HISS run on Mn2RuC6As6 in P-31m finished: unit-cell volume = 339.5 Å³, number of formula units Z = 1
r²SCAN+rVV10 run on Cu4(SO4)Te in P1 finished: unit-cell volume = 136.5 Å³, number of atoms in the cell = 10
PBE run on rutile HfO2 in P42/mnm finished: unit-cell volume (6 atoms) = 76.31 Å³
r²SCAN run on ScTaW2C4 in Pnma finished: unit-cell volume (Z = 4) = 348.2 Å³, volume per atom = 10.88 Å³
LDA run on TeSbBr in P3m1 finished: unit-cell volume = 92.01 Å³, number of atoms in the cell = 3
r²SCAN run on PbSnTe2 in R-3m finished: unit-cell volume (hexagonal axes) = 403.6 Å³, number of formula units Z = 3, volume per atom = 33.63 Å³
PBEsol run on Ta3Mo5 in P-4m2 finished: unit-cell volume = 128.5 Å³, number of atoms in the cell = 8, volume per atom = 16.06 Å³
r²SCAN run on FrK2TaO4 in I-42m finished: unit-cell volume = 352.2 Å³, number of formula units Z = 2
PET-OMAD-S (machine-learned potential) run on Li2Ag3In3 in Cm finished: unit-cell volume (Z = 2) = 288.7 Å³
PET-OMAD-S (machine-learned potential) run on LaSn2Pb in P4/mmm finished: unit-cell volume = 110.4 Å³, number of formula units Z = 1, volume per atom = 27.59 Å³
PBEsol run on Li4HF3 in Pm-3m finished: unit-cell volume = 64.41 Å³, number of formula units Z = 1
r²SCAN+rVV10 run on MgAuAs in Pnma finished: unit-cell volume = 227.8 Å³, number of formula units Z = 4
HSE06 run on Sc2SbS in Pmmn finished: unit-cell volume (Z = 2) = 173.7 Å³
r²SCAN+U+rVV10 run on RbFe(SeO3)2 in R-3 finished: unit-cell volume (hexagonal axes) = 462.6 Å³, number of formula units Z = 3
r²SCAN run on O3-type NaCrS2 in R-3m finished: unit-cell volume (hexagonal axes, Z = 3) = 214.6 Å³
optB86b-vdW run on defect chalcopyrite HgGa2S4 finished: unit-cell volume = 316.7 Å³, number of atoms in the cell = 14